First-principles data

We ran DFT-PBEsol on an A15 Mo₃Ir(210) slab and found that its surface energy is 3.15 J/m².
We ran DFT (r2SCAN) on a Ba₃Ta₆Si₄O₂₆(101̄0) slab (space group P6̄2m) (outermost layer 2 O, subsurface Ba) and found that its surface energy is 1.16 J/m².
We ran DFT (r2SCAN) on an inverse spinel Fe₃O₄(110) slab (outermost layer a half-occupied layer of FeO₂, subsurface Fe₂O₂) and found that its surface energy is 1.23 J/m².
When the (10-10) surface of CoPdSb2 (space group P-3m1) (13.7 Å film) is calculated with DFT (r2SCAN), the surface energy is 0.91 J/m².
When the (010) surface of PtNiCu3 (space group Imm2) (3.5 Å film) is calculated with PBEsol+SOC (remark: doubtful: it includes the strain energy of another functional's geometry), the surface energy is 2.00 J/m².
When a Nb₆Ni₆Zn(0001) slab (space group R3̄m) is calculated with DFT (r2SCAN), the surface energy is 2.09 J/m².
When a Sc₄Se₃S₂(312̄) slab (space group C2/m) (outermost layer Sc₄Se₃S₂, subsurface Sc₄Se₃S₂) is calculated with DFT (r2SCAN), the surface energy is 0.51 J/m².
We ran r2SCAN+rVV10 on a Ba₅Sb₄(100) slab (space group Cmce) (outermost layer Sb, subsurface 2 Ba) and found that its surface energy is 0.64 J/m².